Within PBEsol, ScBiS2 (space group #15) is found to have a lowest optical phonon at the zone centre (negative if imaginary) of 35.36 cm⁻¹.

A Cl(O) center in Te4O9 (space group #148) (crystallographic site 18f, atomic coordinates (0.03, 0.18, 0.9)) was studied in HSE06, where its transition level above valence band (+1/-1) equals 2.56 eV and its transition level below conduction band (+1/-1) equals 1.01 eV.